First-principles data

When triclinic MgGa2TeSe3 (No. 1) (at 300 kelvin) is calculated with r²SCAN+rVV10, the lattice component of thermal conductivity (κl) is 6.1 W m⁻¹ K⁻¹, the κL (isotopically pure) is 6.2 W m⁻¹ K⁻¹, the lattice thermal conductivity at a crystallite size of 100 nm is 3.2 W m⁻¹ K⁻¹, the phonon thermal diffusivity Dph is 4.2 mm²/s, the isochoric heat capacity per unit volume is 1.45 MJ/(m³ K) and the anharmonic linewidth/frequency (heat-capacity-weighted, %) is 0.86.